* rhombohedral KTlInTiCl$_{6}$ (R3), -1% isotropic strain within the (11-20) plane: HSE06 largest spin moment on one atom 0.877 μB, energy relative to the unstrained cell -0.320 meV/atom, mean in-plane stress, positive in tension -0.221 GPa
* tetragonal MnNb$_{2}$O$_{6}$ (P4$_{2}$/mnm): PBEsol+SOC largest spin moment on one atom 4.342 μB, largest orbital moment on one atom, in size 0.003 μB